Simulation summary

Q: What does r2SCAN meta-GGA give for 6R-CaGe2?
A: The states at the Fermi level per eV per atom of its element (Ca 3d) is 0.14, the states at the Fermi level per eV per atom of its element (Ge 4s) is 0.021 and the states at the Fermi level per eV per atom of its element (Ge 4p) is 0.055.